DFT results

MoFe₂Pt₃ (space group P4/mmm) was studied in PBEsol, where its volume of the conventional unit cell equals 83.53 Å³ and its number of formula units Z equals 1.
Pt₈PdAl₂ (space group C2/m) was studied in EAM (force field), where its volume of the conventional unit cell equals 329.7 Å³ and its number of formula units Z equals 2.
Within PBEsol, RbK2Cu3Bi2 (space group R-3m) is found to have a volume of the conventional unit cell (hexagonal axes) of 692.5 Å³ and a number of formula units Z of 3.
B₄N₃Sb (space group Imm2) was studied in PBE+D3(BJ), where its volume of the conventional unit cell (Z = 2) equals 214.6 Å³.
Sc₄Ti₃O₁₂ (space group P1̄) was studied in HSE06, where its volume of the conventional unit cell equals 405.5 Å³, its number of formula units Z equals 2 and its volume per atom equals 10.67 Å³.
Within PET-MAD-S 1.6 (machine-learned potential), Li₂AgSb (space group F4̄3m) is found to have a volume of the conventional unit cell (16 atoms) of 289.5 Å³.
Within MACE-MPA-0 (machine-learned potential), B2 NiMn (space group Pm3̄m) is found to have a volume of the conventional unit cell of 25.26 Å³ and a number of atoms in the cell of 2.
Pb₃GeSe₄ (space group P4/mmm) was studied in r2SCAN+SOC, where its volume of the conventional unit cell equals 221.8 Å³ and its number of atoms in the cell equals 8.
Within PBEsol, TiTaNbCo (space group F-43m) is found to have a volume of the conventional unit cell of 239.3 Å³, a number of formula units Z of 4 and a volume per atom of 14.96 Å³.
Au₄GaSnSb₂ (space group I4/mmm) was studied in PBEsol, where its volume of the conventional unit cell (16 atoms) equals 348.2 Å³.
Sr2HfTiSe6 (space group P4mm) was studied in optPBE-vdW, where its volume of the conventional unit cell (10 atoms) equals 275.4 Å³.
VCo₃ (space group P6₃/mmc) was studied in PET-OMat (a learned potential that was trained on PBE), at its own relaxed structure and not DFT's, where its volume of the conventional unit cell (24 atoms) equals 261.1 Å³.